Formula	Symmetry	Method	Result
orthorhombic Ti₃Ir₂ZnGa₂Al	Amm2	GGA-PBEsol	unit-cell volume 266.4 Å³; number of atoms in the cell 18
GeC3Si4O16	C2	r²SCAN	unit-cell volume (Z = 2) 534.6 Å³; volume per atom 11.14 Å³
OsAsS	P21	r²SCAN	unit-cell volume (12 atoms) 201.2 Å³
zinc-blende InSb	F-43m	GGA-PBE	unit-cell volume 292.3 Å³; number of atoms in the cell 8
rhombohedral Mg₃Pb₅S₇Se	R3m	PET-MAD-S 1.6 (machine-learned potential)	unit-cell volume (hexagonal axes, Z = 3) 1130 Å³; volume per atom 23.53 Å³
tetragonal VCrB₄	I-4m2	r²SCAN	unit-cell volume (12 atoms) 93.24 Å³
orthorhombic ScIr₂CuB₂	Cmmm	PET-OMat-S (machine-learned potential)	unit-cell volume (Z = 2) 150.3 Å³
HoPO4	I41/amd	AM05	unit-cell volume 282.5 Å³; number of atoms in the cell 24
Hf2CSb	P63/mmc	MACE-MPA-0 (machine-learned potential)	unit-cell volume (Z = 2) 138.7 Å³
LiBi	P4/mmm	SevenNet-l3i5 (machine-learned potential)	unit-cell volume (2 atoms) 48.42 Å³
orthorhombic Y₂ZrScP₂	Immm	HSE06	unit-cell volume (12 atoms) 249.5 Å³
Fe(BF4)F	C2/c	r²SCAN+U	unit-cell volume (28 atoms) 366.8 Å³
hexagonal LiVTe₂	P6₃/mmc	r²SCAN	unit-cell volume 173.8 Å³; number of atoms in the cell 8; volume per atom 21.73 Å³
Y3PtSi3	Imm2	r²SCAN	unit-cell volume 297.4 Å³; number of atoms in the cell 14; volume per atom 21.24 Å³
orthorhombic Ba₂ZnAsBi	Cmc2₁	MACE-MPA-0 (machine-learned potential)	unit-cell volume 714.5 Å³; number of atoms in the cell 20
CsNaTe	P4/nmm	r²SCAN+rVV10	unit-cell volume 237.1 Å³; number of formula units Z 2